PBEsol predicts that GaIr3YGd in R3m, rhombohedral (at 8 GPa) has a change in volume of -4.030 %.
r2SCAN predicts that Mg4IrPtAl2 in P-6m2 (at 6 GPa) has a change in volume of -5.312 %.
r2SCAN predicts that SrCsH2F in P4/mmm, tetragonal (at 1.5 GPa) has a change in volume of -5.171 %.
HSE06 gives GaInAg2Te4 in I-4, tetragonal (at 4 GPa) a change in volume of -7.521 %.